Computed values

Crystal	Symmetry	System	Theory	Remark	Result
LaCuSe2	P21/c	As on Se's site, site 4e at 0.41 0.11 0.72, in the growth that favours it most	r²SCAN with HSE06 band edges	further charges may be stable	formation energy with Fermi level at valence band top (charge -1) 1.61 eV
orthorhombic HfGe	Cmcm	(001) facet	DFT-r2SCAN	-	work function 3.69 eV
hexagonal Mg3PdAu2Ga3	P-62m	-	DFT-r2SCAN	-	formation energy -0.52 eV/atom
TaMn2Pt3	P4/mmm	-	DFT-r2SCAN	-	elastic constant (C11) 366 GPa; elastic constant (C12) 79.6 GPa; elastic constant (C13) 150 GPa; elastic constant (C33) 320 GPa; elastic constant (C44) 126 GPa; elastic constant (C66) 63.6 GPa